According to DFT (r2SCAN), LaNaCs2As2 (space group #72) has a conventional cell volume (Z = 4) of 926.2 Å³.
At the SevenNet-l3i5 (machine-learned potential) level, fcc Co shows a volume of the unit cell (4 atoms) of 43.76 Å³.